crystal	space group	theory	one-third of the trace of the high-frequency dielectric tensor	zero-frequency electronic refractive index (directional average)	birefringence (ne − no)	lab value
TiO2	P42/nmc	DFT-PBE	7.859	2.803	-0.481	TiO2 (phase not stated): refractive index 2.584 (single crystal), size of the birefringence 0.287 (single crystal); TiO2 (rutile, P42/mnm): electronic permittivity 7